Computed values

Q: What does DFT-r2SCAN give for Au6Zn12Ga (R-3)?
A: The σ_abs/V for a small spherical nanoparticle in water at λ = 400–700 nm is 9.0 μm²/μm³ and the σ_abs/V for a small spherical nanoparticle in water at λ = 700–1350 nm is 2.9 μm²/μm³.